DFT results

crystal; space group; system; theory; remark; result
LaMnInSe3; Pnma; -; DFT (r2SCAN); -; Weiss constant θ -295 K
Al1 Zr2; Cmcm, #63; -; MACE-MPA-0 (machine-learned potential); -; "elastic stiffness constant C44 53.93 GPa; polycrystalline Poisson's ratio ν (Hill average) 0.283; polycrystalline longitudinal sound velocity 5.584 km/s; transverse elastic wave velocity in the polycrystal 3.070 km/s; Debye temperature ΘD from the average sound velocity 372.7 K"
Nb3 S6 Y1; P6₃/mcm, #193; 600 K; DFT (r2SCAN); -; "κL along a in a single 100 nm grain 4.7 W/(m K); phonon thermal conductivity in the b direction inside one 100 nm grain 4.7 W/(m K); κL ∥ c (within one 100 nm grain) 2.0 W/(m K)"
Al1 As2 Li1 O7; C2, #5; -; DFT (r2SCAN); -; "number of electrons in occupied 2p states per O atom 5.0; centroid of the occupied O 2p PDOS (E_VBM = 0) -2.47 eV"
ordered CuIn₀.₅Al₀.₅Se₂; I4̄, #82; (101) facet, top layer Cu, then Se, from the bulk band edges; DFT (r2SCAN); -; surface ionization potential (IP) 5.2 eV
As1 Ge1 Nb1; P4/nmm, #129; -; DFT (r2SCAN); -; "density ρ 7.81 g cm⁻³; E_hull (compound itself excluded from the hull) 21 meV per atom; cohesive energy 4.89 eV/atom; total DOS at the Fermi energy 0.31 per eV per atom"
As2 Co1 O6; P3̄1m, #162; -; r2SCAN+U; -; cV(298 K) 0.501 J g⁻¹ K⁻¹
Ag1 Ba1 P1; P6₃/mmc, #194; -; r2SCAN + SOC; The undoped crystal's own electrons and holes change the coefficient by 10 μV/K or more up to 10¹⁸ per cm³ at 600 K and up to 10¹⁹ at 900 K, and the second set's often at heavier doping and lower temperature too. Those values hang on the gap, and on giving electrons and holes the same relaxation time. r2SCAN usually makes a gap too narrow. HSE06 gives these bands a gap of 0.74 eV; "Seebeck coefficient S (undoped, DOS scattering, 300 K) 599 μV K⁻¹; Seebeck coefficient S (undoped, DOS scattering, 600 K) 341 μV K⁻¹; Seebeck coefficient S (undoped, DOS scattering, 900 K) 250 μV K⁻¹"
Al2 Au3 Zr1; P6₃/mmc, #194; -; DFT (r2SCAN); -; bulk modulus K 142 GPa
Ac1 Os1 Si2; P2₁/m, #11; -; DFT (r2SCAN); -; "R(450 nm) 43 %; R(550 nm) 44 %; R(633 nm) 45 %; R(650 nm) 45 %"
Mg1 Mo3 S4; P1̄, #2; point defect V_S, Wyckoff site 2i, x = 0.4, y = 0.21, z = 0.14; r2SCAN with HSE06 band edges; -; PL FWHM (300 K, hole capture, initial charge -1) 0.33 eV
Ca3 H7 Re1; P6₃/mmc, #194; -; hybrid DFT (HSE06); -; "calculated smallest direct band-gap energy Eg,dir 2.36 eV; calculated band gap in the presence of spin-orbit coupling 2.18 eV; calculated spin-orbit-corrected direct band-gap energy 2.22 eV"
Ca1 Na1 O12 S3 Y1; R3c, #161; -; DFT (r2SCAN); -; "modulus of the calcium nuclear quadrupole coupling e²Qq/h 0.028 MHz; highest zero-field quadrupole resonance frequency of the Ca nuclei 0.006 MHz; Vzz at the Y nucleus -3.32 ×10²¹ V/m²; EFG asymmetry parameter η at the Y site 0.00; Vzz at the S nucleus -1.64 ×10²¹ V/m²; EFG asymmetry parameter η at the S site 0.73"
hexagonal MnPtGa; -; isolated W solute atom; DFT (r2SCAN); it replaces Mn; "enthalpy of dissolution per solute atom at saturation 1.32 eV; misfit volume ΔV -0.1 Å³ per solute atom"
Th6Mn23-type Y₆Fe₂₃; -; -; DFT (r2SCAN); -; local magnetic moment on Y -0.36 μB
Zr8Sb; I4/mmm; -; DFT (r2SCAN); -; "imaginary part of the dielectric constant due to interband transitions at 0.5 eV 112; imaginary part of the dielectric constant due to interband transitions at 0.75 eV 75; imaginary part of the dielectric constant due to interband transitions at 1 eV 59; imaginary part of the dielectric constant due to interband transitions at 1.25 eV 34; imaginary part of the dielectric constant due to interband transitions at 1.5 eV 28; imaginary part of the dielectric constant due to interband transitions at 2 eV 21"
C₈H₁₀K₄O₁₃; C2, #5; -; r2SCAN+rVV10 and r2SCAN; -; "Raman shift of the strongest line 3031 1/cm; strongest Raman peak area as % of total spectral area 9; Raman scattering efficiency S of the strongest mode 26 ×10⁻⁹ per cm per sr; Raman scattering efficiency dS/dΩ summed over all modes 290 ×10⁻⁹ per cm per sr; average electronic contribution to the dielectric constant 2.36"
In3 Pm2 Pr1 Te6; C2/m, #12; -; r2SCAN+rVV10; -; D(EF) with spin-orbit interaction 0.03 per eV per atom
Ag1 Ca1 Ga4; C2/m, #12; (110) facet, 10.2 Å thin film; DFT-LDA; -; work function 4.3 eV
Ge1 Rh1 Te1; Pbca, #61; point defect V_Rh, at the chemical potential limit most favorable to the defect; r2SCAN with HSE06 band edges; -; "E_form at the VBM (q = +1) 1.68 eV; E_form at the VBM (q = 0) 2.05 eV; E_form at the VBM (q = -1) 2.81 eV"
C2 Ti3 Zn1; P6₃/mmc, #194; -; DFT (r2SCAN); -; DOS at EF 0.33 per eV per atom
BaYAlTe4; P21/m; -; r2SCAN+rVV10; -; "number of electrons in occupied 5p states per Ba atom 6.0; centroid of the occupied Ba 5p PDOS (E_VBM = 0) -13.79 eV; number of electrons in occupied 4d states per Y atom 1.7; number of electrons in occupied 3p states per Al atom 1.9; number of electrons in occupied 5s states per Te atom 1.7; centroid of the occupied Te 5s PDOS (E_VBM = 0) -10.82 eV"
bcc K (100)/monoclinic YTaO₄ (001) stack; -; -; r2SCAN+rVV10; -; "shortest interatomic distance across the interface 2.66 Å; potential step due to the interface dipole -1.12 eV"
Bi1 Mg2 N1; R3̄m, #166; -; DFT (PBEsol); -; "elastic stiffness constant C33 131.1 GPa; elastic stiffness constant C44 13.91 GPa; polycrystalline Poisson's ratio ν (Hill average) 0.285"